Calculated properties

Within DFT-LDA, PdNi2Ga (space group P4/mmm) is found to have a total magnetic moment of 0.62 μB/formula unit. Within r2SCAN+rVV10, GaCrSe$_3$ (space group P2$_1$/m) is found to have a total magnetic moment of 0.00 μB/formula unit.